First-principles data

| crystal | system | theory | result |
|---|---|---|---|
| rutile magnesium difluoride | +2% uniaxial strain along [001], other dimensions held | PBEsol+D3 | reciprocal of the direction-averaged inverse hole effective mass 3.040 m_0; elastic strain energy 2.684 meV atom⁻¹; longitudinal stress in uniaxial tension (+) or compression (−) 3.708 GPa |
| cubic perovskite potassium magnesium hydride | -1.5% uniaxial strain along [111] | DFT (PBE) | reciprocal of the direction-averaged inverse hole effective mass 0.693 m_0 |